Simulation summary

FePt8 intermetallic (I4/mmm) by DFT (PBEsol) → density of states within about 0.2 eV of the Fermi level 0.969 states/eV per atom, spin polarisation near the Fermi level -4.01 %, largest spin moment on one atom 3.218 μB
theta-Al2O3, vacancy-magnesium pair (v_Al–Mg_Al) by hybrid DFT (HSE06) (remark: Mg_Al–v_Al can rearrange into a lower defect) → metastable transition level above valence band (0/-1) 0.70 eV, metastable transition level below conduction band (0/-1) 5.87 eV
Ni(NO3)2·6H2O (P-1) by r2SCAN+U+rVV10 → mean Bader charge (N) 0.90 e, mean Bader charge (H) 0.64 e, mean Bader charge (Ni) 1.41 e, mean Bader charge (O) -0.91 e
ZnNi2O4 (Cm) by r2SCAN+U → electrons per atom (filled shells, Zn 3d) 9.9, band centre from the valence band top (filled shells, Zn 3d) -5.10 eV, electrons per atom (filled shells, Ni 3d) 8.1, band centre from the valence band top (filled shells, Ni 3d) -3.82 eV, electrons per atom (filled shells, O 2p) 5.1, band centre from the valence band top (filled shells, O 2p) -3.88 eV
SrTa2S6 (P21/c), no spin by DFT (r2SCAN) → volume 23.9 Å³ per atom
VNbC2 (vanadium niobium carbide) (Pmm2) by MACE-MPA-0 (machine-learned potential) → volume 10.6 Å³ per atom
TlIO4 (I41/a) by DFT (r2SCAN) → elastic constant (C11) 36.3 GPa, elastic constant (C12) 25.8 GPa, elastic constant (C13) 20.1 GPa, elastic constant (C33) 36.2 GPa, elastic constant (C44) 10.7 GPa, elastic constant (C66) 13.8 GPa
SbNS (P21/c) by r2SCAN+rVV10 → energy above hull 90 meV/atom, cohesive energy 3.66 eV/atom, density 3.06 g/cm³, formation energy with spin-orbit coupling -0.100 eV/atom
anatase (TiO2), iron in an interstitial position (Fe_i), at the allowed chemical potentials that minimize its formation energy by r2SCAN with HSE06 band edges (remark: further charges may be stable) → formation energy with Fermi level at valence band top (charge +4) -9.40 eV, formation energy with Fermi level at valence band top (charge +3) -7.70 eV, formation energy with Fermi level at valence band top (charge +2) -5.15 eV, formation energy with Fermi level at valence band top (charge +1) -2.04 eV
Sr3AgBiO6 (strontium silver bismuth oxide) (R-3c) by DFT (r2SCAN) → bulk modulus 91 GPa
Be contact on Si(110) by DFT (r2SCAN) → interface energy 1.62 J/m²
ordered ReSTe0.5Se0.5 (Imm2) by DFT (PBEsol) → density of states within about 0.4 eV of the Fermi level 0.188 states/eV per atom
Y12Ni6Sb (yttrium nickel antimonide) (Im-3) by DFT (r2SCAN) → Curie Weiss temperature 2.7 K
amorphous Zn64Sn31In5 oxide by r2SCAN+rVV10 (remark: a learned potential made the glass) → density 6.10 g/cm³
InAsSe (Pnma) by rev-vdW-DF2 → volume 26.8 Å³ per atom
Tb2TiO5 (Pnma) by r2SCANh (remark: 4f levels left out) → calculated least direct gap 4.98 eV, calculated band gap with spin-orbit coupling 4.87 eV
Pd2Al (I4/mmm) by DFT (PBEsol) → lowest optical phonon at the zone centre (negative if imaginary) 120.3 cm⁻¹, resistivity from phonons at 300 K (in the basal plane) 5.274 μΩ cm, resistivity from phonons at 300 K (along c) 5.159 μΩ cm, electron-phonon coupling constant λ 0.200, electrons' mean free path at 300 K 20.41 nm
ordered CdTe0.2S0.8 (I-4m2), tellurium-on-cadmium antisite (Te_Cd), Wyck. 2a, frac. coords. 0 0 0 by r2SCAN+rVV10 with HSE06 band edges (remark: further charges may be stable) → zero phonon line (electron capture at charge +1) 1.04 eV, relaxation energy (electron capture at charge +1) 0.49 eV, mean phonon energy (electron capture at charge +1) 24 meV, lower bound on the Huang Rhys factor (electron capture at charge +1) 20.6, classical barrier to nonradiative capture (electron capture at charge +1) 0.15 eV, emission peak if radiative (electron capture at charge +1) 0.54 eV
Hf2ZrC3 (hafnium zirconium carbide) (Pnma) by DFT (r2SCAN) → resistivity times mean free path along worst axis 32.1 ×10⁻¹⁶ Ω m²
rock-salt ScSb by r2SCAN+rVV10 → states at the Fermi level 0.15 per eV per atom
C11b PdTi2, ε_biax = -4.5% in the (100) plane by PBEsol+DMFT → largest lasting moment of a d shell in the paramagnet 0.122 μB, largest instantaneous moment of a d shell 1.667 μB, mass enhancement of the quasiparticles 1.171
In4AsSb3 (Pc) by PET-OMat-S (machine-learned potential) → longitudinal speed of sound in a polycrystal 3.401 km/s, transverse speed of sound in a polycrystal 1.847 km/s, elastic Debye temperature 188.0 K
CuSm3SiS7 (P63), temperature: 300 K by DFT (r2SCAN) → lattice thermal conductivity within one 100 nm grain (a) 1.4 W/(m K), lattice thermal conductivity within one 100 nm grain (b) 1.4 W/(m K), lattice thermal conductivity within one 100 nm grain (c) 2.1 W/(m K)
Y5MgRh6 intermetallic (Immm) by DFT (r2SCAN) → wavelength (dip in reflectance) 440 nm, reflectance (dip in reflectance) 32 %